{"compound": "Zr2Sc", "space_group": "Cmcm, no. 63", "method": "r²SCAN", "abs(C_Q) for Zr [MHz]": 21.5, "highest NQR transition frequency for Zr [MHz]": 6.33}